Simulation summary

calcium ferrite-type MgAl2O4 (space group Pnma), at 300 K by r2SCAN meta-GGA -> cubic forces at classical thermal displacements percent of harmonic 11, four phonon percent of heat carrying phonons scattering 10, tunnelling percent of conductivity 11
lanthanum chromium borate (space group #155), evaluated at temperature T = 300 K by r²SCAN+U -> cubic forces at classical thermal displacements percent of harmonic 13, four phonon percent of heat carrying phonons scattering 14, tunnelling percent of conductivity 5
sodium orthoplumbate (space group #2), evaluated at temperature T = 300 K by r2SCAN meta-GGA -> cubic forces at classical thermal displacements percent of harmonic 23, four phonon percent of heat carrying phonons scattering 8, tunnelling percent of conductivity 16
Ba2SnO2Se2 (space group I4/mmm), at 300 K by r2SCAN meta-GGA -> cubic forces at classical thermal displacements percent of harmonic 19, four phonon percent of heat carrying phonons scattering 9, tunnelling percent of conductivity 6